First-principles data

When InGa4P3As2 (R3m, no. 160) (uniaxial strain ∥ [0001]: +1%) is calculated with GFN1-xTB (tight binding), the strain-induced change in total energy is 0.803 meV per atom and the uniaxial stress σ (positive in tension) is 1.085 GPa.